Simulation summary

Calculations on Y4SiAs2S (space group P2/m) with r2SCAN yield a small-sphere absorption in water over the 400–700 nm range of 14 μm²/μm³ and a small-sphere absorption in water over the 700–1350 nm range of 7.3 μm²/μm³. With r2SCAN, we obtain for Ir2Ge5 (space group C2/c) a small-sphere absorption in water over the 400–700 nm range of 11 μm²/μm³ and a small-sphere absorption in water over the 700–1350 nm range of 6.3 μm²/μm³. Calculations on La4RhAl12 (space group Im-3m) with r2SCAN yield a small-sphere absorption in water over the 400–700 nm range of 12 μm²/μm³ and a small-sphere absorption in water over the 700–1350 nm range of 4.3 μm²/μm³. With r2SCAN, we obtain for Cu2Al3 (space group P-3m1) a small-sphere absorption in water over the 400–700 nm range of 9.3 μm²/μm³ and a small-sphere absorption in water over the 700–1350 nm range of 4.6 μm²/μm³.